Calculated properties

We ran r2SCAN on the Gd-Ta-Os compound Gd2Ta11Os7 (P2/m) and found that its total spin moment is 13.99 μB/formula unit.
We ran r2SCAN+rVV10 on H3NO7P2Si (P3) and found that its total spin moment is 0.00 μB/formula unit.
We ran r2SCAN on the Li-In compound Li2In (Cmcm) and found that its total spin moment is 0.00 μB/formula unit.
When the potassium copper titanium selenide K2Cu2TiSe4 (Cm) is calculated with PBE, the total spin moment is 0.00 μB/formula unit.
We ran LDA on L10 NiPt and found that its total spin moment is 0.85 μB/formula unit.
When the uranium cobalt germanide U2CoGe2 (C2/m) is calculated with r2SCAN, the total spin moment is 0.00 μB/formula unit.
When Cu3P12RuSi8 (P1) is calculated with r2SCAN, the total spin moment is 0.00 μB/formula unit.
We ran optB86b-vdW on aluminum oxide chloride (AlOCl) (Pmmn) and found that its total spin moment is 0.00 μB/formula unit.
When the calcium cobalt fluoride CaCoF5 (C2/c) is calculated with r2SCAN+U, the total spin moment is 0.00 μB/formula unit.
When Heusler InPd2Zr is calculated with PBE, the total spin moment is 0.00 μB/formula unit.
When RbPrO2 (R-3m) is calculated with r2SCANh (remark: 4f moments left out), the total spin moment is 0.00 μB/formula unit.
We ran r2SCAN on BFe5Ge2 (I4/mcm) (remark: the magnetic order is undecided) and found that its total spin moment is 11.15 μB/formula unit.
When CdCr2GeO6 (R3) is calculated with DD-RSH-CAM (remark: another spin order may be lower), the total spin moment is 6.0 μB/formula unit.
When Sr2BiH (P4/nmm) is calculated with r2SCAN, the total spin moment is 0.00 μB/formula unit.
When C14 TiZn2 (P63/mmc) is calculated with r2SCAN, the total spin moment is 1.38 μB/formula unit.
When the Ra-Al-Sn compound Ra3Al2Sn2 (Immm) is calculated with r2SCAN, the total spin moment is 0.00 μB/formula unit.